Calculated properties

compound & symmetry & functional & CIELAB lightness & a* coordinate in CIELAB color space & b* value & CIELAB chroma C* \\
\hline
LaNi$_2$Cu & R$\bar{3}$m, no. 166 & r²SCAN & 80 & -1 & 6 & 6 \\